{"compound": "Y₂C₃N₆", "space_group": "C2/m", "method": "r2SCAN", "mean distance from C to its 2 nearest neighbours [Å]": 1.223}